Computed values

We ran r2SCAN with spin–orbit coupling on hole transport in monoclinic Hf2 S6 Ti1 in C2/m (remark: The undoped crystal's own electrons and holes change the coefficient by 10 μV/K or more up to 10¹⁸ per cm³ at 600 K and up to 10¹⁹ at 900 K, and the second set's often at heavier doping and lower temperature too. Those values hang on the gap, and on giving electrons and holes the same relaxation time. r2SCAN usually makes a gap too narrow. HSE06 gives these bands a gap of 1.28 eV) and found that its Seebeck coefficient at 300 K (doping 1e+18 per cm³) is 586 μV/K, its Seebeck coefficient at 300 K (doping 1e+19 per cm³) is 388 μV/K, its Seebeck coefficient at 300 K (doping 1e+20 per cm³) is 191 μV/K and its Seebeck coefficient at 300 K (doping 1e+21 per cm³) is 52 μV/K.